crystal, space group, theory, result
L12 Mn3Sb, Pm-3m, DFT-r2SCAN, cell volume V 67.06 Å³; number of atoms in the cell 4; volume per atom 16.77 Å³
Pb2(BF4)F3, P3, DFT-PBE, unit-cell volume 202.6 Å³; number of formula units Z 1
Ru2BaBP, "I4mm, #107", DFT-PBEsol, conventional cell volume 182.3 Å³; number of formula units Z 2; volume per atom 18.23 Å³
BaCsAs, "P-62m, #189", DFT-r2SCAN, conventional cell volume (9 atoms) 359.7 Å³; volume per atom 39.97 Å³
CdNaCsSe2, "I-4m2, #119", PET-OMAD-S (machine-learned potential), unit cell volume 296.3 Å³; number of formula units Z 2
In4SiGeS10, "P1, #1", DFT-HSE06, volume of the unit cell 456.2 Å³; number of atoms in the cell 16
SnPd2Sb, "P-6m2, #187", DFT-r2SCAN, cell volume (Z = 1) 81.36 Å³
ZrVW, Amm2, DFT-PBE, conventional cell volume 423.4 Å³; number of formula units Z 8
SnGe3Si2N8, Pm, MACE-MPA-0 (machine-learned potential), unit-cell volume 176.4 Å³; number of formula units Z 1
KCdWNbO6, F-43m, DFT-PBE, volume of the unit cell 510.4 Å³; number of formula units Z 4
Ba2CN2Br2, "C2/m, #12", DFT (LDA), volume of the unit cell (Z = 2) 343.7 Å³; volume per atom 24.55 Å³
Sc3B4, "Immm, #71", r2SCAN+rVV10, cell volume 166.5 Å³; number of atoms in the cell 14
TiIr2W, "P4/mmm, #123", DFT-r2SCAN, cell volume (Z = 1) 59.57 Å³
GeGaSbS4, I-4m2, DFT-PBE, conventional cell volume 303.2 Å³; number of formula units Z 2; volume per atom 21.66 Å³
rock-salt aluminum phosphide, "Fm-3m, #225", LAK, unit-cell volume (8 atoms) 127.9 Å³
Sn4Nb6Hf4MgC8, "P2/m, #10", DFT-r2SCAN, unit cell volume (Z = 1) 356.3 Å³
Cs3NbO8, I-42m, DFT-PBEsol, cell volume V 445.1 Å³; number of formula units Z 2
Cd3HgLi8Cl16, "Pm, #6", r2SCAN+rVV10, unit cell volume 583.2 Å³; number of formula units Z 1
Al2Cu4Ru, "I4mm, #107", DFT-PBEsol, unit cell volume (14 atoms) 178.9 Å³
GaRh2Mg, "Fm-3m, #225", DFT-r2SCAN, volume of the conventional unit cell (Z = 4) 222.0 Å³
AlB3AsSb3, "Pmm2, #25", r2SCAN+D4, cell volume 154.0 Å³; number of formula units Z 1
Al3GaPt4Ca2, "P-4m2, #115", DFT-r2SCAN, unit-cell volume (10 atoms) 187.0 Å³
B3As2Sb, "Imm2, #44", DFT-r2SCAN, volume of the conventional unit cell (Z = 2) 181.3 Å³; volume per atom 15.11 Å³
RbMn2SbO, I4mm, DFT-r2SCAN, conventional cell volume (10 atoms) 229.9 Å³; volume per atom 22.99 Å³